When Ba2BiGeS5 in Cmc2_1 is calculated with r²SCAN+rVV10, the energy above the convex hull is 44 meV per atom, the energy of cohesion is 4.33 eV atom⁻¹, the density of states at the Fermi energy is 0.04 per eV per atom, the unrenormalized Sommerfeld coefficient γ0 is 0.81 mJ/(mol K²), the crystallographic density Dx is 4.93 g cm⁻³ and the formation energy E_f calculated with spin–orbit coupling (SOC) is -1.357 eV atom⁻¹.

We ran r²SCAN on Ca3Tl2Pb in Cmmm and found that its energy above the convex hull is 4 meV per atom, its energy of cohesion is 2.78 eV atom⁻¹, its density of states at the Fermi energy is 0.43 per eV per atom, its unrenormalized Sommerfeld coefficient γ0 is 6.12 mJ/(mol K²), its crystallographic density Dx is 6.99 g cm⁻³ and its formation energy E_f calculated with spin–orbit coupling (SOC) is -0.616 eV atom⁻¹.

When Zr2Rh5Pt in Pbam is calculated with r²SCAN, the energy above the convex hull is 0.0 meV per atom, the energy of cohesion is 6.36 eV atom⁻¹, the density of states at the Fermi energy is 0.64 per eV per atom, the unrenormalized Sommerfeld coefficient γ0 is 12.16 mJ/(mol K²), the crystallographic density Dx is 12.09 g cm⁻³ and the formation energy E_f calculated with spin–orbit coupling (SOC) is -0.824 eV atom⁻¹.

When K3Np2HfS6 in C2/m is calculated with r²SCAN+rVV10, the energy above the convex hull is 29 meV per atom, the energy of cohesion is 4.99 eV atom⁻¹, the density of states at the Fermi energy is 0.34 per eV per atom, the unrenormalized Sommerfeld coefficient γ0 is 9.6 mJ/(mol K²), the crystallographic density Dx is 5.34 g cm⁻³ and the formation energy E_f calculated with spin–orbit coupling (SOC) is -1.813 eV atom⁻¹.

We ran r²SCAN on PtCu2Zn6 in P-3m1 and found that its energy above the convex hull is 72 meV per atom, its energy of cohesion is 2.67 eV atom⁻¹, its density of states at the Fermi energy is 0.19 per eV per atom, its unrenormalized Sommerfeld coefficient γ0 is 3.96 mJ/(mol K²), its crystallographic density Dx is 9.84 g cm⁻³ and its formation energy E_f calculated with spin–orbit coupling (SOC) is -0.185 eV atom⁻¹.

We ran r²SCAN on Ni2Rh6Pd in C2/m and found that its energy above the convex hull is 62 meV per atom, its energy of cohesion is 5.06 eV atom⁻¹, its density of states at the Fermi energy is 1.48 per eV per atom, its unrenormalized Sommerfeld coefficient γ0 is 31.32 mJ/(mol K²) and its crystallographic density Dx is 11.64 g cm⁻³.

We ran r²SCAN on NiAu14Sn in Amm2 and found that its energy above the convex hull is 55 meV per atom, its energy of cohesion is 3.46 eV atom⁻¹, its density of states at the Fermi energy is 0.36 per eV per atom, its unrenormalized Sommerfeld coefficient γ0 is 13.6 mJ/(mol K²), its crystallographic density Dx is 17.51 g cm⁻³ and its formation energy E_f calculated with spin–orbit coupling (SOC) is 0.025 eV atom⁻¹.

When Ni3P2 in C2/m is calculated with r²SCAN, the energy above the convex hull is 73 meV per atom, the energy of cohesion is 4.59 eV atom⁻¹, the density of states at the Fermi energy is 0.44 per eV per atom, the unrenormalized Sommerfeld coefficient γ0 is 5.20 mJ/(mol K²) and the crystallographic density Dx is 6.76 g cm⁻³.

When V3MoRu2 in P4/mmm is calculated with r²SCAN, the energy above the convex hull is 23 meV per atom, the energy of cohesion is 5.67 eV atom⁻¹, the density of states at the Fermi energy is 0.73 per eV per atom, the unrenormalized Sommerfeld coefficient γ0 is 10.26 mJ/(mol K²) and the crystallographic density Dx is 9.13 g cm⁻³.

When RhPtZn4Ge2 in P-6m2 is calculated with r²SCAN, the energy above the convex hull is 71 meV per atom, the energy of cohesion is 3.40 eV atom⁻¹, the density of states at the Fermi energy is 0.19 per eV per atom, the unrenormalized Sommerfeld coefficient γ0 is 3.52 mJ/(mol K²), the crystallographic density Dx is 9.44 g cm⁻³ and the formation energy E_f calculated with spin–orbit coupling (SOC) is -0.302 eV atom⁻¹.

We ran r²SCAN on LaYRuPd in F-43m and found that its energy above the convex hull is 115 meV per atom, its energy of cohesion is 5.11 eV atom⁻¹, its density of states at the Fermi energy is 0.57 per eV per atom, its unrenormalized Sommerfeld coefficient γ0 is 5.40 mJ/(mol K²) and its crystallographic density Dx is 8.24 g cm⁻³.

We ran r²SCAN on RhInSb in F-43m and found that its energy above the convex hull is 46 meV per atom, its energy of cohesion is 3.89 eV atom⁻¹, its density of states at the Fermi energy is 0.41 per eV per atom, its unrenormalized Sommerfeld coefficient γ0 is 2.91 mJ/(mol K²), its crystallographic density Dx is 8.81 g cm⁻³ and its formation energy E_f calculated with spin–orbit coupling (SOC) is -0.424 eV atom⁻¹.

When PtAu2 in C2/m is calculated with r²SCAN, the energy above the convex hull is 26 meV per atom, the energy of cohesion is 4.15 eV atom⁻¹, the density of states at the Fermi energy is 0.47 per eV per atom, the unrenormalized Sommerfeld coefficient γ0 is 3.30 mJ/(mol K²), the crystallographic density Dx is 19.48 g cm⁻³ and the formation energy E_f calculated with spin–orbit coupling (SOC) is 0.019 eV atom⁻¹.

We ran r²SCAN on Pd3Ag4Au4 in Amm2 and found that its energy above the convex hull is 75 meV per atom, its energy of cohesion is 3.45 eV atom⁻¹, its density of states at the Fermi energy is 0.28 per eV per atom, its unrenormalized Sommerfeld coefficient γ0 is 7.4 mJ/(mol K²), its crystallographic density Dx is 13.23 g cm⁻³ and its formation energy E_f calculated with spin–orbit coupling (SOC) is -0.044 eV atom⁻¹.

When MgNi6Zn5 in Immm is calculated with r²SCAN, the energy above the convex hull is 16 meV per atom, the energy of cohesion is 3.31 eV atom⁻¹, the density of states at the Fermi energy is 0.28 per eV per atom, the unrenormalized Sommerfeld coefficient γ0 is 7.8 mJ/(mol K²) and the crystallographic density Dx is 8.22 g cm⁻³.

When Ir2NiGe in Fmmm is calculated with r²SCAN, the energy above the convex hull is 87 meV per atom, the energy of cohesion is 5.80 eV atom⁻¹, the density of states at the Fermi energy is 0.66 per eV per atom, the unrenormalized Sommerfeld coefficient γ0 is 6.24 mJ/(mol K²), the crystallographic density Dx is 16.21 g cm⁻³ and the formation energy E_f calculated with spin–orbit coupling (SOC) is -0.101 eV atom⁻¹.

We ran r²SCAN on Y2AgGa9 in P4/mmm and found that its energy above the convex hull is 97 meV per atom, its energy of cohesion is 3.36 eV atom⁻¹, its density of states at the Fermi energy is 0.26 per eV per atom, its unrenormalized Sommerfeld coefficient γ0 is 7.4 mJ/(mol K²) and its crystallographic density Dx is 6.78 g cm⁻³.

We ran r²SCAN on SrLaGa4 in Immm and found that its energy above the convex hull is 13 meV per atom, its energy of cohesion is 3.55 eV atom⁻¹, its density of states at the Fermi energy is 0.40 per eV per atom, its unrenormalized Sommerfeld coefficient γ0 is 5.58 mJ/(mol K²) and its crystallographic density Dx is 5.67 g cm⁻³.

When NiTi2S4 in Cm is calculated with r²SCAN, the energy above the convex hull is 0.0 meV per atom, the energy of cohesion is 5.03 eV atom⁻¹, the density of states at the Fermi energy is 0.07 per eV per atom, the unrenormalized Sommerfeld coefficient γ0 is 1.26 mJ/(mol K²) and the crystallographic density Dx is 3.92 g cm⁻³.

We ran r²SCAN on LaFe2B6 in Immm and found that its energy above the convex hull is 97 meV per atom, its energy of cohesion is 6.00 eV atom⁻¹, its density of states at the Fermi energy is 0.29 per eV per atom, its unrenormalized Sommerfeld coefficient γ0 is 6.12 mJ/(mol K²) and its crystallographic density Dx is 6.17 g cm⁻³.

When CoAuSn4 in P4/mmm is calculated with r²SCAN, the energy above the convex hull is 69 meV per atom, the energy of cohesion is 3.51 eV atom⁻¹, the density of states at the Fermi energy is 0.39 per eV per atom, the unrenormalized Sommerfeld coefficient γ0 is 5.46 mJ/(mol K²), the crystallographic density Dx is 9.09 g cm⁻³ and the formation energy E_f calculated with spin–orbit coupling (SOC) is 0.017 eV atom⁻¹.

When Y6PN2S2 in C2/m is calculated with r²SCAN, the energy above the convex hull is 82 meV per atom, the energy of cohesion is 5.79 eV atom⁻¹, the density of states at the Fermi energy is 0.38 per eV per atom, the unrenormalized Sommerfeld coefficient γ0 is 9.8 mJ/(mol K²) and the crystallographic density Dx is 4.92 g cm⁻³.

When LaPdAuGa2 in P4/nmm is calculated with r²SCAN, the energy above the convex hull is 0.0 meV per atom, the energy of cohesion is 4.25 eV atom⁻¹, the density of states at the Fermi energy is 0.52 per eV per atom, the unrenormalized Sommerfeld coefficient γ0 is 6.10 mJ/(mol K²), the crystallographic density Dx is 9.55 g cm⁻³ and the formation energy E_f calculated with spin–orbit coupling (SOC) is -0.839 eV atom⁻¹.

We ran r²SCAN on Sn2TaNbSe4 in P-6m2 and found that its energy above the convex hull is 26 meV per atom, its energy of cohesion is 4.60 eV atom⁻¹, its density of states at the Fermi energy is 0.30 per eV per atom, its unrenormalized Sommerfeld coefficient γ0 is 5.76 mJ/(mol K²), its crystallographic density Dx is 7.25 g cm⁻³ and its formation energy E_f calculated with spin–orbit coupling (SOC) is -0.716 eV atom⁻¹.